At the r²SCAN+U level, Ba3NiSn2O9 (P-3m1) shows a lattice vibrational entropy at 50 K of 24 J/(mol K), a lattice vibrational entropy at 100 K of 98 J/(mol K), a lattice vibrational entropy at 200 K of 250 J/(mol K), a lattice vibrational entropy at 298 K of 369 J/(mol K), a lattice vibrational entropy at 600 K of 609 J/(mol K) and a lattice vibrational entropy at 1000 K of 795 J/(mol K). According to PBEsol+DMFT, Fe2Te (Cmcm) has a γ of 5.781 mJ/(mol K²).